Formula  Symmetry  Case  Functional  Result
Rb3Sr(PO4)2  #12  -  r²SCAN  energy above hull 44 meV/atom; cohesive energy 4.91 eV/atom; density 3.74 g/cm³
YOs2SiC  #63  -  r²SCAN  shear modulus 93 GPa; Young's modulus 245 GPa
scandium dioxide (ScO2)  #12  -1.2% (001) biaxial strain  HSE06+BSE  binding energy of the lowest direct exciton 0.792 eV; energy of the lowest bright exciton 4.571 eV; refractive index at 589 nm with excitons 2.209
Ba2Cr3As2O2  I4/mmm  -  r²SCAN  rms displacement at 298 K (Ba, c) 0.085 Å; rms displacement at 298 K (Ba, perpendicular to c) 0.081 Å; rms displacement at 298 K (Cr, c) 0.096 Å; rms displacement at 298 K (Cr, perpendicular to c) 0.086 Å; rms displacement at 298 K (As, c) 0.099 Å; rms displacement at 298 K (As, perpendicular to c) 0.088 Å
Y5ZrP6  C2/m  -  r²SCAN  permittivity at 633 nm (ε1) 10; permittivity at 633 nm (ε2) 10
cesium strontium calcium bromide Cs3Sr2CaBr9  #164  -  r2SCAN+rVV10  electron density of states mass 0.36 m_e; effective density of conduction states at 300 K 5.5e+18 per cm³; distance to the next conduction band 0.47 eV; hole mass 2.1 m_e; hole density of states mass 7.7 m_e; effective density of valence states at 300 K 5.4e+20 per cm³
C2H10N12O  #2  -  HSE06  calculated least direct gap 4.93 eV; calculated band gap with spin-orbit coupling 4.64 eV
manganese bismuth telluride (Bi2MnTe4)  #12  -  r2SCAN+rVV10  mean electron effective mass 0.62 electron masses